Computed values

| crystal | space group | case | method | remark | result | experimental value |
|---|---|---|---|---|---|---|
| half-Heusler TiCoAs | F-43m | - | r2SCAN shifted to the HSE06 gap | - | refractive index at long wavelengths 3.99; electronic permittivity 16.0; refractive index at 589 nm 4.84; onset of direct absorption at 1 per μm 2.70 eV; calculated onset above band gap 0.95 eV; onset of direct absorption at 10 per μm 2.71 eV | - |
| silica | P2$_{1}$/c | -2.4% (001) biaxial strain, out-of-plane dimension fixed | DFT-r2SCAN | - | lowest optical phonon at the zone centre (negative if imaginary) 24.78 cm⁻¹; mean electronic relative permittivity 2.243; long-wavelength refractive index (mean over directions) 1.498 | unstrained SiO2 (amorphous, fused silica glass): refractive index 1.458 (at 589 nm); unstrained SiO2 (phase not stated): electronic permittivity 2.3 (square of refractive index) |
| C$_{16}$H$_{16}$NO$_{2}$Ru | P$\bar{1}$ | - | r2SCAN+rVV10 shifted to the HSE06 gap | - | onset of direct absorption at 1 per μm 3.43 eV; calculated onset above band gap 0.01 eV; onset of direct absorption at 10 per μm 4.18 eV; direct absorption at 589 nm 0.00 per μm; efficiency of an ideal solar cell 0.5 μm thick by direct absorption 0.8 % | - |
| aluminum vanadate | I$\bar{4}$ | - | r2SCAN shifted to the HSE06 gap | - | onset of direct absorption at 1 per μm 5.18 eV; calculated onset above band gap 0.16 eV; onset of direct absorption at 10 per μm 5.22 eV; direct absorption at 589 nm 0.00 per μm; efficiency of an ideal solar cell 0.5 μm thick by direct absorption 0.0 % | - |
| Na$_{5}$PuO$_{4}$ | C2/m | - | DFT-HSE06 | - | calculated least direct gap 0.69 eV | - |
| ordered In$_{0.5}$Ga$_{0.5}$Se$_{0.5}$S$_{0.5}$ | P$\bar{3}$m1 | temperature: 600 K | r2SCAN+rVV10 | - | frequency below which heat is carried (50%) 52 cm-1; frequency below which heat is carried (90%) 97 cm-1 | - |
| SrCaCu2As2 | P-3m1 | +1.5% uniaxial strain along [0001] | DFT-r2SCAN | doubtful: the gap is so narrow that the bands may be crossed or inverted | calculated smallest direct gap 0.598 eV | - |
| RbVBP$_{2}$O$_{8}$(OH) | P2$_{1}$/c | - | r2SCAN+U | - | Curie temperature 1.9 K; mean field temperature 7.6 K; Curie Weiss temperature 7.6 K; magnon bandwidth 4.4 meV | - |
| Y$_{4}$ZnBi | F$\bar{4}$3m | - | DFT-r2SCAN | - | field gradient Vzz (Zn) 6.14 ×10²¹ V/m²; field gradient's asymmetry (Zn) 0.00; quadrupole coupling size (Zn) 18.1 MHz; highest NQR line (Zn) 5.43 MHz; field gradient Vzz (Bi) -27.2 ×10²¹ V/m²; field gradient's asymmetry (Bi) 0.00 | - |
| non-crystalline WSiN (atomic ratio W:Si:N = 60:20:20) | - | - | DFT-r2SCAN | a learned potential made the glass | harmonic heat capacity (500 K) 0.196 J/(g K); harmonic heat capacity (600 K) 0.200 J/(g K) | - |
| X2-LSO | - | phosphorus-for-silicon substitution | r2SCAN with HSE06 band edges | further charges may be stable | transition level above valence band (+1/-1) 5.25 eV; transition level below conduction band (+1/-1) 1.00 eV | - |
| manganese aluminum germanide | Cm | - | DFT-r2SCAN | - | mean spins with what they induce (Mn) 2.43 μB | - |